Computed values

TaNi<sub>15</sub>Ge<sub>4</sub> in P4/mmm / DFT (r2SCAN) / E<sub>form</sub> -0.3 eV atom⁻¹
Mg<sub>7</sub>Ag<sub>2</sub>In in P3m1 / DFT (r2SCAN) / E<sub>form</sub> -0.1 eV atom⁻¹
delafossite AgInO2 in R-3m / PBE+D3 / E<sub>form</sub> -1.1 eV atom⁻¹
BaZnSb<sub>2</sub> in Pnma / DFT (r2SCAN) / E<sub>form</sub> -0.8 eV atom⁻¹
Zn<sub>3</sub>In<sub>2</sub>S<sub>6</sub> in P3m1 / r2SCAN+rVV10 / E<sub>form</sub> -0.8 eV atom⁻¹
BaScBi<sub>2</sub> in C2/m / r2SCAN+rVV10 / E<sub>form</sub> -0.9 eV atom⁻¹
RbKBiO<sub>3</sub> in C2/c / DFT (r2SCAN) / E<sub>form</sub> -1.3 eV atom⁻¹
Ti<sub>3</sub>CrPd<sub>12</sub> in P4/mmm / DFT (r2SCAN) / E<sub>form</sub> -0.5 eV atom⁻¹
CoTh<sub>2</sub>Br<sub>2</sub> in C2/m / r2SCAN+rVV10 / E<sub>form</sub> -1.1 eV atom⁻¹
Pt<sub>3</sub>S<sub>2</sub>Se<sub>4</sub> in P3m1 / rVV10 / E<sub>form</sub> -0.4 eV atom⁻¹
LiPbSbS<sub>3</sub> in P2<sub>1</sub>/m / DFT (r2SCAN) / E<sub>form</sub> -0.7 eV atom⁻¹
Li<sub>7</sub>SbO<sub>6</sub> in R3 / DFT (r2SCAN) / E<sub>form</sub> -2.0 eV atom⁻¹
ScLaPt<sub>2</sub>Al<sub>2</sub> in P-3m1 / hybrid DFT (HSE06) / E<sub>form</sub> -1.2 eV atom⁻¹
K<sub>2</sub>PbBi<sub>2</sub> in Ibam / optB86b-vdW (remark: doubtful: it includes the strain energy of another functional's geometry) / E<sub>form</sub> -0.2 eV atom⁻¹
ordered Hf<sub>1.5</sub>Zr<sub>0.5</sub>Pd<sub>3</sub>Ag in I4mm / DFT (r2SCAN) / E<sub>form</sub> -0.7 eV atom⁻¹
WNb in Cmme / AM05 (remark: doubtful: it includes the strain energy of another functional's geometry) / E<sub>form</sub> 0.0 eV atom⁻¹
BaSbSe<sub>2</sub>F in P-1 / r2SCAN+rVV10 / E<sub>form</sub> -1.9 eV atom⁻¹
Na<sub>3</sub>Ag<sub>2</sub>AuC<sub>6</sub> in C2/m / optB86b-vdW / E<sub>form</sub> 0.3 eV atom⁻¹
ordered Mg<sub>0.5</sub>Hg<sub>0.25</sub>Zn<sub>0.25</sub>Se in I-42m / r2SCAN+rVV10 / E<sub>form</sub> -1.0 eV atom⁻¹
CuHg2GaSe4 in I-4 / RPA@r2SCAN / E<sub>form</sub> -0.4 eV atom⁻¹
rock-salt NaCl in Fm-3m / DFT (r2SCAN) / E<sub>form</sub> -2.1 eV atom⁻¹; vs experiment: formation enthalpy -411.3 kJ/mol (cubic, 298 K)
C11H13N5O5 in P1 / r2SCAN+rVV10 / E<sub>form</sub> -0.4 eV atom⁻¹
ordered CdSn<sub>0.5</sub>Si<sub>0.5</sub>As<sub>2</sub> in I-4 / HSEsol / E<sub>form</sub> -0.2 eV atom⁻¹
CuRuAl<sub>2</sub> in P4/mmm, superlattice with 3/3 periodicity / DFT (PBEsol) / E<sub>form</sub> -0.4 eV atom⁻¹